Simulation summary

DFT (r2SCAN) run on Ba3Rh7Si2 [R-3m] finished: average Bader volume of Ba = 22.6 Å³, average Bader volume of Rh = 20.1 Å³, average Bader volume of Si = 10.2 Å³